Calculated properties

We ran r²SCAN on Hf<sub>2</sub>N<sub>6</sub>Sc<sub>3</sub>Y (C2/m, no. 12) and found that its plasma frequency is 5.41 eV, its rms Fermi velocity is 8.57 ×10⁵ m/s, its resistivity times mean free path is 14.8 ×10⁻¹⁶ Ω m², its lowest plasma frequency is 5.25 eV, its highest plasma frequency is 5.51 eV and its resistivity times mean free path along best axis is 14.0 ×10⁻¹⁶ Ω m². We ran r²SCAN+rVV10 shifted to the HSE06 gap on C<sub>10</sub>H<sub>20</sub>N<sub>2</sub>NiS<sub>4</sub> (P2<sub>1</sub>/c, no. 14) and found that its refractive index at 589 nm (at 37° from c) is 1.70, its refractive index at 589 nm (along b) is 1.89 and its refractive index at 589 nm (at 43° from a) is 1.93.